Simulation summary

We ran r2SCAN on trigonal CsIrV2O8 (No. 147) and found that its mean-field estimate of the ordering temperature is 257 K and its asymptotic Curie temperature is 256 K.
When monoclinic CrXeF6 (No. 14) is calculated with r2SCAN+U+rVV10, the mean-field estimate of the ordering temperature is 9.0 K, the asymptotic Curie temperature is -8.1 K, the magnon energy bandwidth is 2.5 meV, the maximum spin-wave velocity is 1.3 km/s and the lowest magnon velocity is 0.13 km/s.